DFT results

r2SCAN+rVV10 run on ScIrRuB2 (I-4m2) finished: volume of the conventional unit cell = 121.2 Å³, number of atoms in the cell = 10
SevenNet-l3i5 (machine-learned potential) run on URhGa5 (P4/mmm) finished: volume of the conventional unit cell = 127.4 Å³, number of formula units Z = 1
r2SCAN meta-GGA run on B2 rubidium iodide finished: volume of the conventional unit cell (Z = 1) = 86.99 Å³
r2SCAN meta-GGA run on Nd2VO4(PO4) (Pc) finished: volume of the conventional unit cell = 308.2 Å³, number of atoms in the cell = 24
r2SCAN meta-GGA run on SiGeC2 (Ama2) finished: volume of the conventional unit cell = 226.5 Å³, number of formula units Z = 4, volume per atom = 14.15 Å³
r2SCAN meta-GGA run on In6P5As (C222) finished: volume of the conventional unit cell (24 atoms) = 628.5 Å³
PET-OMAD-S (machine-learned potential) run on WGeSi (Pm) finished: volume of the conventional unit cell (Z = 4) = 169.7 Å³
MACE-MPA-0 (machine-learned potential) run on MgCdZnO3 (Cm) finished: volume of the conventional unit cell (12 atoms) = 164.3 Å³
r2SCAN meta-GGA run on Li6AlSn (P4/mmm) finished: volume of the conventional unit cell = 139.4 Å³, number of atoms in the cell = 8
r2SCAN meta-GGA run on Sn2HfSiO8 (P2) finished: volume of the conventional unit cell = 130.1 Å³, number of atoms in the cell = 12
DFT (PBE) run on Hf8MnCo2Ni (C222) finished: volume of the conventional unit cell = 434.9 Å³, number of atoms in the cell = 24
DFT (PBEsol) run on cobalt phosphoselenide (CoPSe) (Pmn21) finished: volume of the conventional unit cell (6 atoms) = 86.61 Å³
r2SCAN0 run on Sc5Si3 (P63/mcm) finished: volume of the conventional unit cell (Z = 2) = 312.0 Å³
CHGNet 0.3.0 (machine-learned potential) run on La2NiTiO6 (R-3) (remark: not the ground state) finished: volume of the conventional unit cell (hexagonal axes) = 369.9 Å³, number of formula units Z = 3
CHGNet 0.3.0 (machine-learned potential) run on ordered LiTa0.5Nb0.5O3 (R3) finished: volume of the conventional unit cell (hexagonal axes) = 331.1 Å³, number of atoms in the cell = 30
HSE03 run on InGa3BAs5 (R3m) finished: volume of the conventional unit cell (hexagonal axes) = 666.1 Å³, number of atoms in the cell = 30, volume per atom = 22.20 Å³
r2SCAN meta-GGA run on Ce3Co2Si4 (C2/m) finished: volume of the conventional unit cell (Z = 2) = 336.8 Å³
DFT (PBEsol) run on MgCd2Te3 (Imm2) finished: volume of the conventional unit cell = 407.2 Å³, number of atoms in the cell = 12
r2SCAN+rVV10 run on CdAg2TiS4 (I-4) finished: volume of the conventional unit cell (Z = 2) = 367.6 Å³
DFT (PBE) run on IrNiSi2 (Pmn21) finished: volume of the conventional unit cell (Z = 2) = 108.3 Å³
r2SCAN meta-GGA run on La2CI2 (R-3m) finished: volume of the conventional unit cell (hexagonal axes, Z = 3) = 491.6 Å³, volume per atom = 32.77 Å³
DFT (PBE) run on NaAuZn (P4/nmm) finished: volume of the conventional unit cell (6 atoms) = 132.4 Å³, volume per atom = 22.06 Å³
r2SCAN+rVV10 run on C12H13F3N2O5 (P1) finished: volume of the conventional unit cell (35 atoms) = 315.7 Å³, volume per atom = 9.020 Å³
r2SCAN+D4 run on CaMg2Se3 (Immm) finished: volume of the conventional unit cell = 265.4 Å³, number of atoms in the cell = 12
r2SCAN meta-GGA run on NaCuH2S2 (Pm) finished: volume of the conventional unit cell (Z = 1) = 96.03 Å³
r2SCAN+rVV10 run on ZnGeSbAs (Cc) finished: volume of the conventional unit cell = 400.3 Å³, number of atoms in the cell = 16
MACE-MPA-0 (machine-learned potential) run on RhAl2 (Fm-3m) finished: volume of the conventional unit cell (12 atoms) = 202.2 Å³
DFT (PBEsol) run on Fr2GeCl4 (I4/mmm) finished: volume of the conventional unit cell (14 atoms) = 475.6 Å³, volume per atom = 33.97 Å³
r2SCAN meta-GGA run on orthorhombic indium molybdate finished: volume of the conventional unit cell = 1260 Å³, number of atoms in the cell = 68
r2SCAN meta-GGA run on CsPd3HgS2 (R-3m) finished: volume of the conventional unit cell (hexagonal axes) = 570.4 Å³, number of formula units Z = 3
r2SCAN+rVV10 run on C8H20Br2N2 (P21/c) finished: volume of the conventional unit cell = 541.4 Å³, number of atoms in the cell = 64
PET-MAD-S 1.6 (machine-learned potential) run on SnSi3Ge4 (Cm) finished: volume of the conventional unit cell = 369.8 Å³, number of formula units Z = 2, volume per atom = 23.11 Å³